First-principles data

[r2SCAN+rVV10 with HSE06 band edges] AlPS4 (aluminum thiophosphate) (P-42c), Mg-for-Al substitution: transition level above valence band (0/-1) = 1.19 eV, transition level below conduction band (0/-1) = 2.53 eV